Simulation summary

[r²SCAN] Ca2Pd9Ga3 (C2/c): plasma frequency = 3.60 eV, root-mean-square Fermi velocity = 4.63 ×10⁵ m/s, figure of merit ρ0λ = 19.0 ×10⁻¹⁶ Ω m², smallest principal plasma frequency = 3.18 eV, maximum plasma frequency = 4.01 eV, product of bulk resistivity and mean free path (ρ0λ) along the optimal axis = 16.2 ×10⁻¹⁶ Ω m²
[r²SCAN] CuNiPtS4 (No. 74): plasma frequency = 1.80 eV, root-mean-square Fermi velocity = 2.92 ×10⁵ m/s, figure of merit ρ0λ = 47.2 ×10⁻¹⁶ Ω m², smallest principal plasma frequency = 1.55 eV, maximum plasma frequency = 2.04 eV, product of bulk resistivity and mean free path (ρ0λ) along the optimal axis = 37.9 ×10⁻¹⁶ Ω m²
[r²SCAN] Ba2Ag4SnGe3 (No. 115): plasma frequency = 4.75 eV, root-mean-square Fermi velocity = 6.87 ×10⁵ m/s, figure of merit ρ0λ = 15.3 ×10⁻¹⁶ Ω m², smallest principal plasma frequency = 3.74 eV, maximum plasma frequency = 5.19 eV, product of bulk resistivity and mean free path (ρ0λ) along the optimal axis = 12.8 ×10⁻¹⁶ Ω m²
[r²SCAN] Sc6PdSn2 (No. 189): plasma frequency = 2.94 eV, root-mean-square Fermi velocity = 3.33 ×10⁵ m/s, figure of merit ρ0λ = 21.1 ×10⁻¹⁶ Ω m², smallest principal plasma frequency = 1.26 eV, maximum plasma frequency = 4.77 eV, product of bulk resistivity and mean free path (ρ0λ) along the optimal axis = 8.45 ×10⁻¹⁶ Ω m²
[r²SCAN] Ca3Zn3Al (C2/m): plasma frequency = 3.52 eV, root-mean-square Fermi velocity = 4.62 ×10⁵ m/s, figure of merit ρ0λ = 20.1 ×10⁻¹⁶ Ω m², smallest principal plasma frequency = 2.72 eV, maximum plasma frequency = 4.65 eV, product of bulk resistivity and mean free path (ρ0λ) along the optimal axis = 12.5 ×10⁻¹⁶ Ω m²
[r²SCAN] W4Rh5Zn (No. 123): plasma frequency = 6.28 eV, root-mean-square Fermi velocity = 6.89 ×10⁵ m/s, figure of merit ρ0λ = 8.90 ×10⁻¹⁶ Ω m², smallest principal plasma frequency = 4.93 eV, maximum plasma frequency = 6.85 eV, product of bulk resistivity and mean free path (ρ0λ) along the optimal axis = 7.42 ×10⁻¹⁶ Ω m²
[r²SCAN] NbPd3 (No. 194): plasma frequency = 3.94 eV, root-mean-square Fermi velocity = 3.90 ×10⁵ m/s, figure of merit ρ0λ = 14.9 ×10⁻¹⁶ Ω m², smallest principal plasma frequency = 3.11 eV, maximum plasma frequency = 4.29 eV, product of bulk resistivity and mean free path (ρ0λ) along the optimal axis = 12.5 ×10⁻¹⁶ Ω m²
[r²SCAN] MgPt6Zn8 (No. 148): plasma frequency = 5.69 eV, root-mean-square Fermi velocity = 7.64 ×10⁵ m/s, figure of merit ρ0λ = 12.1 ×10⁻¹⁶ Ω m², smallest principal plasma frequency = 5.54 eV, maximum plasma frequency = 5.77 eV, product of bulk resistivity and mean free path (ρ0λ) along the optimal axis = 11.8 ×10⁻¹⁶ Ω m²
[r²SCAN] Rb2Tl2RhO6 (No. 12): plasma frequency = 1.21 eV, root-mean-square Fermi velocity = 1.65 ×10⁵ m/s, figure of merit ρ0λ = 62.6 ×10⁻¹⁶ Ω m², smallest principal plasma frequency = 0.24 eV, maximum plasma frequency = 1.50 eV, product of bulk resistivity and mean free path (ρ0λ) along the optimal axis = 40.6 ×10⁻¹⁶ Ω m²
[r²SCAN] YMnC2 (No. 38): plasma frequency = 3.02 eV, root-mean-square Fermi velocity = 3.87 ×10⁵ m/s, figure of merit ρ0λ = 21.7 ×10⁻¹⁶ Ω m², smallest principal plasma frequency = 2.33 eV, maximum plasma frequency = 3.54 eV, product of bulk resistivity and mean free path (ρ0λ) along the optimal axis = 16.9 ×10⁻¹⁶ Ω m²
[r²SCAN] Sr3Pd2Sn3 (No. 63): plasma frequency = 3.08 eV, root-mean-square Fermi velocity = 3.63 ×10⁵ m/s, figure of merit ρ0λ = 21.2 ×10⁻¹⁶ Ω m², smallest principal plasma frequency = 2.54 eV, maximum plasma frequency = 3.79 eV, product of bulk resistivity and mean free path (ρ0λ) along the optimal axis = 14.5 ×10⁻¹⁶ Ω m²
[r²SCAN] YRuIn3 (Pm-3m): plasma frequency = 3.23 eV, root-mean-square Fermi velocity = 5.47 ×10⁵ m/s, figure of merit ρ0λ = 26.9 ×10⁻¹⁶ Ω m²
[r²SCAN] YCoC2 (No. 63): plasma frequency = 1.87 eV, root-mean-square Fermi velocity = 3.72 ×10⁵ m/s, figure of merit ρ0λ = 55.3 ×10⁻¹⁶ Ω m², smallest principal plasma frequency = 1.29 eV, maximum plasma frequency = 2.43 eV, product of bulk resistivity and mean free path (ρ0λ) along the optimal axis = 33.7 ×10⁻¹⁶ Ω m²
[r²SCAN] Ba3Au2Zn3 (No. 63): plasma frequency = 2.66 eV, root-mean-square Fermi velocity = 3.23 ×10⁵ m/s, figure of merit ρ0λ = 25.7 ×10⁻¹⁶ Ω m², smallest principal plasma frequency = 1.93 eV, maximum plasma frequency = 3.04 eV, product of bulk resistivity and mean free path (ρ0λ) along the optimal axis = 19.6 ×10⁻¹⁶ Ω m²
[r²SCAN] Mg2CoGe2 (C2/m): plasma frequency = 3.08 eV, root-mean-square Fermi velocity = 4.12 ×10⁵ m/s, figure of merit ρ0λ = 23.3 ×10⁻¹⁶ Ω m², smallest principal plasma frequency = 2.33 eV, maximum plasma frequency = 3.78 eV, product of bulk resistivity and mean free path (ρ0λ) along the optimal axis = 16.5 ×10⁻¹⁶ Ω m²
[r²SCAN] VMnRuSi (No. 216): plasma frequency = 1.96 eV, root-mean-square Fermi velocity = 3.38 ×10⁵ m/s, figure of merit ρ0λ = 46.3 ×10⁻¹⁶ Ω m²